Simulation summary

r2SCAN run on Ba2Cu6P3 [P-62m, No. 189] finished: CIELAB lightness L* = 70, CIELAB red-green coordinate a* = 4, color parameter b* = -4, C* value in CIELAB color space = 6
r2SCAN run on RhIr2Cu [P4mm] finished: CIELAB lightness L* = 90, CIELAB red-green coordinate a* = 0.00, color parameter b* = 3, C* value in CIELAB color space = 3
r2SCAN run on Sr2Ni4InSn3 [P-4m2, No. 115] finished: CIELAB lightness L* = 77, CIELAB red-green coordinate a* = 4, color parameter b* = 10, C* value in CIELAB color space = 11
r2SCAN run on TiTaNiPt [P4mm] finished: CIELAB lightness L* = 79, CIELAB red-green coordinate a* = 1, color parameter b* = 1, C* value in CIELAB color space = 2
r2SCAN run on Ca2Cu3ZnSn4 [P-4m2, No. 115] finished: CIELAB lightness L* = 73, CIELAB red-green coordinate a* = 2, color parameter b* = -6, C* value in CIELAB color space = 6
r2SCAN run on Au8Ga2Ge [C2/m, No. 12] finished: CIELAB lightness L* = 89, CIELAB red-green coordinate a* = -1, color parameter b* = 4, C* value in CIELAB color space = 4
r2SCAN run on La3Zn2Ga [Cmmm] finished: CIELAB lightness L* = 83, CIELAB red-green coordinate a* = -3, color parameter b* = 1, C* value in CIELAB color space = 3
r2SCAN run on tetragonal Mo5Si3 [I4/mcm, No. 140] finished: CIELAB lightness L* = 78, CIELAB red-green coordinate a* = 2, color parameter b* = -3, C* value in CIELAB color space = 4
r2SCAN run on YPt2Zn5 [Immm, No. 71] finished: CIELAB lightness L* = 86, CIELAB red-green coordinate a* = 3, color parameter b* = 6, C* value in CIELAB color space = 7
r2SCAN run on Sc3Ga4Ge2 [P-62m, No. 189] finished: CIELAB lightness L* = 80, CIELAB red-green coordinate a* = 0.00, color parameter b* = 3, C* value in CIELAB color space = 3
r2SCAN run on SrRuZnGa2 [P4/mmm] finished: CIELAB lightness L* = 69, CIELAB red-green coordinate a* = 0.00, color parameter b* = -6, C* value in CIELAB color space = 6
r2SCAN run on ScPt2Ga [P63/mmc, No. 194] finished: CIELAB lightness L* = 74, CIELAB red-green coordinate a* = 2, color parameter b* = 2, C* value in CIELAB color space = 3
r2SCAN run on PtAgZn2 [Pmmm, No. 47] finished: CIELAB lightness L* = 83, CIELAB red-green coordinate a* = 5, color parameter b* = 15, C* value in CIELAB color space = 16
r2SCAN run on LaYAgGa [F-43m, No. 216] finished: CIELAB lightness L* = 77, CIELAB red-green coordinate a* = 1, color parameter b* = -3, C* value in CIELAB color space = 3
r2SCAN run on Sr3Ga2GeSi [Imm2, No. 44] finished: CIELAB lightness L* = 71, CIELAB red-green coordinate a* = -2, color parameter b* = -3, C* value in CIELAB color space = 4
r2SCAN run on YPdCu [C2/m] finished: CIELAB lightness L* = 76, CIELAB red-green coordinate a* = 0.00, color parameter b* = 0.00, C* value in CIELAB color space = 1